DFT results

cubic Ir$_2$HgGa (No. 225) / MS-B86bl / unit cell volume: 246.1 Å³ / number of formula units Z: 4 / volume per atom: 15.38 Å³
L12 TaIr3 (Pm-3m) / r²SCAN / unit cell volume (4 atoms): 59.47 Å³
hexagonal Ag$_5$Si (No. 189) / HSE / unit cell volume (6 atoms): 102.5 Å³
monoclinic BaCaCu$_4$O$_6$ (No. 11) / SevenNet-l3i5 (machine-learned potential) / unit cell volume (24 atoms): 358.6 Å³
orthorhombic FeBi (No. 63) / rev-vdW-DF2 (remark: not the ground state) / unit cell volume: 159.2 Å³ / number of formula units Z: 4
rhombohedral Ca$_2$Th$_5$N$_6$Cl$_2$F$_4$ (No. 166) / r2SCAN+rVV10 / unit cell volume (hexagonal axes): 997.5 Å³ / number of formula units Z: 3
rhombohedral InAlO$_3$ (No. 161) / MACE-MPA-0 (machine-learned potential) / unit cell volume (hexagonal axes): 316.6 Å³ / number of atoms in the cell: 30
tetragonal CsLi$_3$S$_2$ (No. 115) / SevenNet-0 (machine-learned potential) / unit cell volume: 145.9 Å³ / number of atoms in the cell: 6
MgBeCd2Te4 (P3m1) / HSE / unit cell volume: 252.9 Å³ / number of formula units Z: 1
tetragonal scheelite BiVO4 (I41/a) / HSE / unit cell volume (24 atoms): 303.7 Å³ / volume per atom: 12.66 Å³
alunite (KAl$_3$(SO$_4$)$_2$(OH)$_6$) / PBEsol, at 300 K with vibrations, on the crystal relaxed again in that / unit cell volume (hexagonal axes): 741.0 Å³ / number of formula units Z: 3 / volume per atom: 9.500 Å³
Fe4Pt3Pd (P-1) / PET-OMat-S (machine-learned potential) / unit cell volume (Z = 1): 111.6 Å³
cubic NbAgCu$_4$ (No. 216) / HSE / unit cell volume: 325.4 Å³ / number of atoms in the cell: 24
Zn3Y6Al2In (Immm) / GGA-PBEsol / unit cell volume: 548.6 Å³ / number of atoms in the cell: 24
cubic Cu$_4$HfSe$_4$ (No. 215) / r²SCAN / unit cell volume (Z = 1): 185.8 Å³ / volume per atom: 20.64 Å³
tetragonal BaAg$_3$Ga (No. 107) / HSE / unit cell volume: 248.0 Å³ / number of formula units Z: 2